Crystal	Symmetry	Method	Result
orthorhombic bismuth phosphate	Cmcm, orthorhombic	DFT (LDA)	unit cell volume 309.1 Å³; number of formula units Z 4
orthorhombic B4N3P	Amm2, orthorhombic	DFT-PBEsol	unit cell volume 116.5 Å³; number of formula units Z 2
AgCd2AlS4	I-42m	AM05	unit cell volume 366.6 Å³; number of formula units Z 2
monoclinic In2ScAlN4	Cm, monoclinic	DFT-PBE	unit cell volume (16 atoms) 227.7 Å³
Na3PaSe4	P2/c	r2SCAN+rVV10	unit cell volume 409.4 Å³; number of formula units Z 2; volume per atom 25.59 Å³
Sr4HfTiO8	P4/mbm	DFT-r2SCAN	unit cell volume (28 atoms) 401.8 Å³; volume per atom 14.35 Å³
CaLa	P-3m1	r2SCAN+SOC	unit cell volume 163.2 Å³; number of atoms in the cell 4
Pt2In5	Cmcm	DFT-PBE	unit cell volume (Z = 4) 653.2 Å³
geikielite (magnesium titanate)	-	r2SCAN+D3(BJ)	unit cell volume (hexagonal axes) 303.6 Å³; number of atoms in the cell 30; volume per atom 10.12 Å³
cubic ScZrRuPt	F-43m, cubic	PET-OMat-S (machine-learned potential)	unit cell volume (Z = 4) 283.8 Å³
NaGeI3	P21/m	MACE-MPA-0+D3(BJ) (machine-learned potential)	unit cell volume (10 atoms) 361.6 Å³
Ti2V3Mo2	C2/m	DFT-r2SCAN	unit cell volume (14 atoms) 206.9 Å³
orthorhombic PoSe2	Pnnm, orthorhombic	r2SCAN+rVV10	unit cell volume 179.5 Å³; number of formula units Z 2
cubic MgBe3Te4	P-43m, cubic	DFT-r2SCAN	unit cell volume (8 atoms) 202.7 Å³
orthorhombic PdNiSi2	Pmn2_1, orthorhombic	DFT-PBEsol	unit cell volume (Z = 2) 106.0 Å³; volume per atom 13.24 Å³
NbMoW5	Cm	MACE-MPA-0 (machine-learned potential)	unit cell volume 227.8 Å³; number of atoms in the cell 14